First-principles data

DFT (PBEsol) predicts that Al3PSb2 (Pmm2) has a lowest optical phonon at the zone centre (negative if imaginary) of 50.25 cm⁻¹, a mean lattice thermal conductivity at 300 K of 18.47 W/(m K) and a mean lattice thermal conductivity at 300 K with a single isotope of each element of 18.73 W/(m K).
PET-OMAD-S (machine-learned potential) gives trigonal ordered YCuGe0.5Sn0.5 (P3m1) a lowest optical phonon at the zone centre (negative if imaginary) of 104.5 cm⁻¹.
hybrid DFT (HSE06) gives tetragonal ordered ZrSi0.5Ge0.5O4 (I-4m2) a lowest optical phonon at the zone centre (negative if imaginary) of 132.3 cm⁻¹.
SG4 predicts that orthorhombic ordered HgSe0.75S0.25 (Amm2) (under 4 GPa) has a lowest optical phonon at the zone centre (negative if imaginary) of -28.24 cm⁻¹.
PET-OMAD-S (machine-learned potential) predicts that orthorhombic In2Al2N3As (Pmm2) has a lowest optical phonon at the zone centre (negative if imaginary) of 74.36 cm⁻¹.
PBEsol+D3(BJ) gives LiAuTe (P63mc) a lowest optical phonon at the zone centre (negative if imaginary) of 29.92 cm⁻¹.
DFT (r2SCAN) predicts that trigonal ordered YTlS0.5Se1.5 (P3m1) has a lowest optical phonon at the zone centre (negative if imaginary) of 32.56 cm⁻¹, a mean electronic relative permittivity of 7.057, a long-wavelength refractive index (mean over directions) of 2.656 and a birefringence (extraordinary less ordinary index) of 0.130.
PET-OMAD-S (machine-learned potential) gives rhombohedral Ti2GaN (R-3m) (under 20 GPa) a lowest optical phonon at the zone centre (negative if imaginary) of 165.7 cm⁻¹.